First-principles data

CdZnSSe (space group P3m1) by GGA-PBE -> volume of the conventional unit cell 98.89 Å³, number of atoms in the cell 4
Au2ScYGe2 (space group P3m1) by r²SCAN -> unit-cell volume 118.6 Å³, number of formula units Z 1
PbSi5Ge6 (space group P3m1) by HSE -> conventional cell volume (Z = 1) 273.7 Å³
HfCu3Cs2F12 (space group R-3m) by r2SCAN+U -> unit cell volume (hexagonal axes, 54 atoms) 904.5 Å³, volume per atom 16.75 Å³